DFT results

CHGNet 0.3.0 (machine-learned potential) predicts that SrPbH2O2ClBr (space group P3m1) (+1.6% uniaxial strain along [11-20]) has an E_strain of 0.362 meV/atom and a tension-positive uniaxial stress of 0.364 GPa. PET-OMat-S (machine-learned potential) predicts that NaLi2BiI6 (space group R3) (+3% biaxial strain in the (0001) plane, other dimensions held) has an E_strain of 6.626 meV/atom and a mean biaxial stress (tension positive) of 0.894 GPa. PBEsol predicts that BaF2 (space group P4/nmm) (-1.5% uniaxial strain along [110], other dimensions held) has an E_strain of 0.906 meV/atom and a tension-positive uniaxial stress of -1.129 GPa. GFN1-xTB (tight binding) gives monoclinic GaAl4BP6 (space group Cm, no. 8) (+3% uniaxial strain along [010], other dimensions held) an E_strain of 7.100 meV/atom and a tension-positive uniaxial stress of 3.684 GPa. HSE06 predicts that monoclinic Cu2HgSnSe3Te (space group Cm, no. 8) (-1.5% biaxial strain in the (010) plane) has an E_strain of 3.586 meV/atom and a mean biaxial stress (tension positive) of -1.465 GPa. MACE-MPA-0 (machine-learned potential) gives orthorhombic BeZnSeTe (space group Pmm2, no. 25) (-3% biaxial strain in the (010) plane) an E_strain of 16.10 meV/atom and a mean biaxial stress (tension positive) of -3.693 GPa. WC predicts that trigonal Pb2SnS2Te (space group P-3m1, no. 164) (-1.2% uniaxial strain along [0001]) has an E_strain of 0.576 meV/atom and a tension-positive uniaxial stress of -0.543 GPa. r²SCAN predicts that Mg3BN3 (space group P4/mmm) (-2% biaxial strain in the (001) plane) has an E_strain of 8.808 meV/atom and a mean biaxial stress (tension positive) of -6.667 GPa. PET-OMAD-S (machine-learned potential) predicts that scheelite strontium tungstate (-2.4% biaxial strain in the (110) plane) has an E_strain of 5.980 meV/atom and a mean biaxial stress (tension positive) of -2.503 GPa. SevenNet-l3i5+D3(BJ) (machine-learned potential) gives SrMg2Bi2 (space group I4/mmm) (-1% biaxial strain in the (001) plane) an E_strain of 1.031 meV/atom and a mean biaxial stress (tension positive) of -0.549 GPa. r2SCAN+D4 gives tetragonal calcium magnesium sulfide (CaMgS2) (space group P4/mmm, no. 123) (+3.6% biaxial strain in the (001) plane, other dimensions held) an E_strain of 26.60 meV/atom and a mean biaxial stress (tension positive) of 5.153 GPa. SevenNet-0 (machine-learned potential) predicts that monoclinic strontium orthostannate (space group P21/c, no. 14) (+0.8% uniaxial strain along [010]) has an E_strain of 0.353 meV/atom and a tension-positive uniaxial stress of 0.794 GPa. HSE06 gives rhombohedral Ag6AsPO8 (space group R3, no. 146) (-4.5% biaxial strain in the (10-10) plane) (remark: doubtful) an E_strain of 10.79 meV/atom and a mean biaxial stress (tension positive) of -2.154 GPa. PET-OMAD-S (machine-learned potential) gives rock-salt cesium fluoride (+1.6% uniaxial strain along [001], other dimensions held) an E_strain of 0.931 meV/atom and a tension-positive uniaxial stress of 0.676 GPa. SevenNet-0+D3(BJ) (machine-learned potential) gives monoclinic yttrium oxide (+1.5% uniaxial strain along [100]) an E_strain of 1.072 meV/atom and a tension-positive uniaxial stress of 1.656 GPa. r²SCAN predicts that CdZnSnSe4 (space group I-4) (+1% biaxial strain in the (001) plane) has an E_strain of 0.746 meV/atom and a mean biaxial stress (tension positive) of 0.431 GPa. PET-OMat-S (machine-learned potential) gives CsCl-type rhodium aluminide (+2% biaxial strain in the (111) plane, other dimensions held) an E_strain of 14.39 meV/atom and a mean biaxial stress (tension positive) of 8.085 GPa. PET-OMAD-S (machine-learned potential) predicts that rhombohedral potassium indium chloride (KInCl3) (space group R3, no. 146) (+1% biaxial strain in the (0001) plane) has an E_strain of 0.513 meV/atom and a mean biaxial stress (tension positive) of 0.263 GPa. PET-MAD-S 1.6 (machine-learned potential) gives wurtzite indium arsenide (+2% uniaxial strain along [11-20], other dimensions held) an E_strain of 3.288 meV/atom and a tension-positive uniaxial stress of 1.837 GPa. MACE-MPA-0 (machine-learned potential) predicts that cubic Co3BSn (space group Pm-3m, no. 221) (+1.5% shear strain between [001] and [110]) has an E_strain of 0.489 meV/atom and a shear stress component of 0.905 GPa. PBEsol predicts that M-Nb2O5 (space group I4/mmm) (+1% uniaxial strain along [110]) has an E_strain of 1.203 meV/atom and a tension-positive uniaxial stress of 2.687 GPa. r2SCAN+D4 predicts that tetragonal NaLiSrSiO4 (space group I-4, no. 82) (-3% biaxial strain in the (001) plane, other dimensions held) has an E_strain of 17.48 meV/atom and a mean biaxial stress (tension positive) of -8.573 GPa. r2SCAN-L gives trigonal magnesium cadmium zinc oxide (MgCdZnO3) (space group P3m1, no. 156) (+1.5% uniaxial strain along [1-100], other dimensions held) an E_strain of 1.308 meV/atom and a tension-positive uniaxial stress of 2.464 GPa. PET-OMAD-S+D3(BJ) (machine-learned potential) predicts that zinc-blende InSb (space group F-43m) (+3% biaxial strain in the (001) plane, other dimensions held) has an E_strain of 17.27 meV/atom and a mean biaxial stress (tension positive) of 2.712 GPa. MACE-MPA-0 (machine-learned potential) predicts that orthorhombic vanadium boride (V3B4) (space group Immm, no. 71) (+3% uniaxial strain along [001], other dimensions held) has an E_strain of 16.29 meV/atom and a tension-positive uniaxial stress of 19.49 GPa. PET-MAD-S 1.6 (machine-learned potential) gives trigonal intermetallic AuNi2InSn4 (space group P-3m1, no. 164) (+1% biaxial strain in the (11-20) plane) an E_strain of 1.871 meV/atom and a mean biaxial stress (tension positive) of 1.407 GPa. r2SCAN+rVV10 gives MoSe2 (space group C2/m) (+2.25% biaxial strain in the (100) plane) an E_strain of 11.80 meV/atom and a mean biaxial stress (tension positive) of 3.734 GPa. HISS predicts that trigonal Sn2Ge5Si (space group P3m1, no. 156) (+3% uniaxial strain along [0001], other dimensions held) has an E_strain of 10.96 meV/atom and a tension-positive uniaxial stress of 4.522 GPa. r²SCAN predicts that tetragonal Mg4SSe2Te (space group P-4m2, no. 115) (-0.8% uniaxial strain along [110]) has an E_strain of 0.158 meV/atom and a tension-positive uniaxial stress of -0.233 GPa. PBEsol predicts that rhombohedral magnesium palladium oxide (MgPd4O8) (space group R-3m, no. 166) (+2.4% shear strain between [11-20] and [1-100]) has an E_strain of -11.69 meV/atom and a shear stress component of -2.782 GPa. PET-MAD-S 1.6+D3(BJ) (machine-learned potential) predicts that hexagonal tungsten disilicide (space group P6222, no. 180) (-1% biaxial strain in the (10-10) plane) has an E_strain of 4.163 meV/atom and a mean biaxial stress (tension positive) of -5.238 GPa. PBEsol gives Si (space group Ia-3) (-1.5% uniaxial strain along [001]) an E_strain of 1.849 meV/atom and a tension-positive uniaxial stress of -2.249 GPa.